First-principles data

compound & symmetry & method & result \\
\hline
CdZn2Te3 & P3m1 & Stillinger-Weber (force field) & conventional cell volume (6 atoms) 180.8 Å³ \\
wurtzite BN & - & SevenNet-0 (machine-learned potential) & conventional cell volume (Z = 2) 23.89 Å³; volume per atom 5.972 Å³ \\